We ran GFN1-xTB (tight binding) on Al5P2As2Bi in R3m (-1% biaxial strain in the (0001) plane) and found that its energy relative to the unstrained structure is 1.729 meV/atom and its mean in-plane stress (negative in compression) is -1.080 GPa. We ran r2SCAN+U on CaFeF5 in P2_1/c and found that its elastic tensor component C44 is 35.9 GPa, its elastic tensor component C55 is 24.3 GPa, its elastic tensor component C66 is 63.3 GPa, its elastic tensor component C15 is 4.3 GPa, its elastic tensor component C25 is 8.7 GPa and its elastic tensor component C35 is -17.5 GPa. We ran GW (G0W0 from PBE) on ZnSe in P6_3mc (same cell size and shape as ZnS) and found that its computed lowest direct bandgap is 2.971 eV. Experimentally, unstrained ZnSe (F-43m) has a band gap of 2.8 eV (0 K). We ran r2SCAN+rVV10 on Fd-3m YNi2(111) on P-4m2 CdZnTe2(100) [zincblende (110)] and found that its shortest nearest-neighbour distance across the interface is 2.44 angstrom and its interfacial dipole is -0.974 eV. When niobium-site arsenic (As_Nb) in ferroelectric LiNbO3 is calculated with r2SCAN with HSE06 band edges, the 0–0 transition energy for hole capture starting from charge state -2 is 3.39 eV, the Franck–Condon relaxation energy on hole trapping by the -2 charge state is 0.92 eV, the average vibrational quantum for hole capture by a center of charge -2 is 79 meV, the S (Huang–Rhys, lower bound) for h⁺ capture at q = -2 is 11.7, the crossing-point barrier for nonradiative multiphonon hole capture by the center in charge state -2 is 1.67 eV and the emission peak energy for radiative hole capture in charge state -2 is 2.47 eV. We ran HSE06+D3 on Sr2ZnSn2OS6 in P-421m and found that its E_f is -1.40 eV atom⁻¹. When AuZn3 in P6_3/mmc is calculated with r2SCAN, the D(EF) is 0.21 per eV per atom. We ran r2SCAN + SOC on Ca3TeO6 in R-3 and found that its valence-band spin splitting is 0.00 meV, its valence-band spin-splitting coefficient α is 0.00 eV Å, its spin splitting ΔCB is 0.00 meV and its conduction-band spin-splitting coefficient α is 0.00 eV Å. We ran HSE06 on Mg substituting for Ag in PtAgCu5Al in R3m (1 in 4) and found that its DOS within ~0.4 eV of EF is 0.270 states/eV per atom. When SrCaAg4In2 in R-3m is calculated with r2SCAN, the perceptual lightness L* is 84, the a* value is -3, the CIELAB b* is 18 and the C* is 18. When the Dy2O3(110)/InGaSb2(112) [zincblende (110)] interface is calculated with r2SCAN+rVV10, the work of separation W_sep is 0.55 J/m2, the shortest nearest-neighbour distance across the interface is 1.88 angstrom and the interfacial dipole is -1.33 eV. We ran mTASK on GaBiAl2O6 in R3 (superlattice with a 1 + 1 repeat) and found that its CBM effective mass is 0.59 mₑ.